Crystal, Symmetry, Method, Energy offset between the first and second valence bands [eV]
K2Cu2GeS4, P2/c, r²SCAN, 0.00
Na₃SmEr₂Te₆, C2/m, r²SCAN+rVV10, 0.00
CaPb2SnBr8, P2/m, r²SCAN+rVV10, 0.82
InAl3Sb4, P-43m, r²SCAN+rVV10, 0.00
bismuth magnesium titanate, R3, r²SCAN, 0.08
C₁₂H₂₄N₁₀O₈Zn, P1̄, r²SCAN+rVV10, 0.46
C₇H₁₀ClN₃O₃S, P1̄, r²SCAN+rVV10, 0.49
Ba2ZnAsN, P21/m, r²SCAN+rVV10, 0.49
C₁₅H₁₀BF₂NO, P1̄, r²SCAN+rVV10, 0.20
BaCl₂·H₂O, Pnma, r²SCAN, 0.03
RbAcTiS₄, P2₁/m, r²SCAN+rVV10, 0.00
Sm₆US₁₂, R3̄, r²SCAN+rVV10, 0.00
Sr₆(BP₄O₁₆)(PO₄), I4̄c2, r²SCAN, 0.00
LaY₂In₃Te₆, C2/m, r²SCAN+rVV10, 1.60
ordered LiBr₀.₅Cl₀.₅, P4̄m2, r²SCAN, 0.00
SrLaAgTe3, Pnma, r²SCAN+rVV10, 0.00
Ra2ZnSb2, Ibam, r²SCAN+rVV10, 0.00
Tl₆CdF₈, R3̄, r²SCAN, 0.24
BaAgScSe₃, Cmcm, r²SCAN+rVV10, 0.04
C₁₄H₁₆F₂O₂, P1̄, r²SCAN+rVV10, 0.03
Rb₂BeGeSe₄, Fddd, r²SCAN+rVV10, 0.00